Computed values

compound	symmetry	system	functional	remark	result	experimental value
MgTiIn2	P4/mmm	-	r2SCAN	-	permittivity at 633 nm (ε1) 7.2; permittivity at 633 nm (ε2) 23	-
titania-II	Pbcn	F atom occupying an O lattice site (F_{O}), defect formation energy minimized over growth conditions	r2SCAN with HSE06 band edges	further charges may be stable	formation energy with Fermi level at valence band top (charge +1) -3.35 eV; formation energy with Fermi level at valence band top (charge 0) 0.43 eV	-
ordered Mg0.5Hg0.5Se	P-4m2	-	r2SCAN + spin-orbit coupling	-	valence split off energy 0.32 eV; valence spin splitting 5 meV; valence spin splitting coefficient α 0.32 eV Å; conduction spin splitting 0.00 meV; conduction spin splitting coefficient α 0.11 eV Å	-
CsAgC2	P4/mmm	-	HLE16	-	mean electronic relative permittivity 2.394; long-wavelength refractive index (mean over directions) 1.547; birefringence (extraordinary less ordinary index) 0.268	-
PrAlH6	R-3m	p-type carriers	r2SCAN + spin-orbit coupling	-	Seebeck coefficient at 300 K (doping 1e+18 per cm³) 590 μV/K; Seebeck coefficient at 300 K (doping 1e+19 per cm³) 392 μV/K; Seebeck coefficient at 300 K (doping 1e+20 per cm³) 202 μV/K; Seebeck coefficient at 300 K (doping 1e+21 per cm³) 69 μV/K	-
BiGa2RuO8	Cmmm	-	r2SCAN	-	energy above hull 61 meV/atom; cohesive energy 4.49 eV/atom; density 7.26 g/cm³; formation energy with spin-orbit coupling -1.369 eV/atom	-
MoBr2F	C2/c	-	r2SCAN+U+rVV10	-	calculated least direct gap 1.98 eV	-
Pb5ZrTi4O15 (PZT 20/80)	Cmm2	-	HSE06	-	calculated band gap 3.21 eV	-
rhombohedral bismuth iodide	-	structure relaxed with r2SCAN+rVV10	G₀W₀@r2SCAN	-	calculated band gap 3.56 eV	band gap 1.73 eV (trigonal layered, bulk)
LiCdInSe3	Cm	(010) slab, 10.5-Å-thick slab	HSE06	-	surface energy 0.35 J/m2	-
Sr2UAmO6	P2_1/c	-	r2SCAN+U	-	other spins edge below the valence band top 2.32 eV; other spins edge above the conduction band bottom 1.49 eV	-
CoRh2TeO8	Cmmm	-	r2SCAN+U	-	net magnetic moment 0.00 μB/atom	-
hexagonal InN(10-10) covered by cubic RbF(100)	-	-	r2SCAN+rVV10	-	work of separation 0.603 J/m²; shortest distance across 2.24 Å; interface dipole -2.49 eV	-
Cu(O2)F3	P2/m	-	r2SCAN+rVV10	-	bulk modulus 38 GPa	-
PbFe2P4O14	P-1	neutral Pb on the Fe site (Pb_{Fe}) (site 2 of 2), 42 atoms per supercell, pure elements as reference	r2SCAN+rVV10	not the ground state	formation energy 3.06 eV	-
Na5OsO4N	Cmcm	-	HSE06	-	calculated least direct gap 2.59 eV; calculated band gap with spin-orbit coupling 2.52 eV; calculated least direct gap with spin-orbit coupling 2.60 eV	-
Ta3SBr7	Cm	interstitial H	HSE06	-	transition level above valence band (+1/0) 0.40 eV; transition level below conduction band (+1/0) 1.18 eV; transition level above valence band (0/-1) 1.31 eV; transition level below conduction band (0/-1) 0.28 eV	-
La2Ag4Zn3Ga	P-4m2	-	r2SCAN	-	mean Bader basin volume (La) 23.8 Å³; mean Bader basin volume (Ag) 23.0 Å³; mean Bader basin volume (Zn) 17.4 Å³; mean Bader basin volume (Ga) 18.7 Å³	-
K4CdCl6 (tetrapotassium cadmium hexachloride)	R-3c	-	r2SCAN+rVV10	-	bulk modulus 22 GPa	-
MgV3N	Pm-3m	on the lattice of MgTi3N	PET-OMat-S (machine-learned potential)	-	bulk modulus 143 GPa	-
YScNi2Ga2	P-3m1	-	r2SCAN	-	field gradient Vzz (Ni) 5.20 ×10²¹ V/m²; field gradient's asymmetry (Ni) 0.00; quadrupole coupling size (Ni) 20.4 MHz; highest NQR line (Ni) 10.2 MHz; field gradient Vzz (Ga) 11.9 ×10²¹ V/m²; field gradient's asymmetry (Ga) 0.00	-
Ba2CaAl2As4	C2/m	evaluated at temperature T = 300 K	r2SCAN+rVV10	-	cubic forces at classical thermal displacements percent of harmonic 19; four phonon percent of heat carrying phonons scattering 6; tunnelling percent of conductivity 3	-
P-3m1 ZrSe2(0001) on R-3m MgAl2Se4(0001)	-	-	r2SCAN+rVV10	-	work of separation 0.271 J/m²; shortest distance across 3.87 Å; interface dipole 0.200 eV	-
InAlWO6	P-31c	(0001) plane strained biaxially by +3%	r2SCAN+D3(BJ)-ATM	-	static dielectric constant 26.0	-